Computed values

DFT (PBE) run on rhombohedral AuCrO2 (R-3m) finished: unit cell volume (hexagonal axes) = 148.8 Å³, number of formula units Z = 3, volume per atom = 12.40 Å³
DFT-LDA run on YCu2Ge2 (I4/mmm) finished: unit cell volume = 158.7 Å³, number of atoms in the cell = 10